- Na4SnO4 (P-1): r²SCAN density 3.42 g/cm³, energy above competing phases 26 meV/atom, cohesive energy 3.81 eV/atom
- orthorhombic BaSi2 (Pnma): r2SCAN+rVV10 density 3.70 g/cm³, energy above competing phases -20 meV/atom, cohesive energy 4.42 eV/atom [observed: density 3.54 g/cm³ (orthorhombic BaSi2 type)]
- In23Sc8Sr (P4/mmm, No. 123): r²SCAN density 6.89 g/cm³, energy above competing phases 60 meV/atom, cohesive energy 3.16 eV/atom, states at Fermi level 0.45 per eV per atom
- BaMg6Si2As2 (R-3m): r²SCAN density 3.11 g/cm³, energy above competing phases -1 meV/atom, cohesive energy 3.13 eV/atom